DFT results

Compound	Symmetry	Method	Remark	Result
Co16BeAl15	Cmmm, no. 65	r2SCAN meta-GGA	-	G 133 GPa; E 317 GPa
CaBi3	P-1, no. 2	r2SCAN+rVV10	-	E_form -0.41 eV per atom
CuCo2F9	C2, no. 5	r2SCAN+U	has imaginary modes	most negative phonon frequency -70 cm^-1; maximum phonon frequency 678 cm^-1; maximum ω_LO(Γ) 677 cm^-1
Rb2SCl6	Fm-3m, no. 225	r2SCAN+SOC	-	E_form -1.20 eV per atom